ordered In0.8Al0.2As (C2, No. 5) was studied in HSE06, where its calculated least direct gap equals 0.76 eV, its calculated band gap with spin-orbit coupling equals 0.66 eV, its density equals 5.25 g/cm³ and its energy above competing phases equals 7 meV/atom.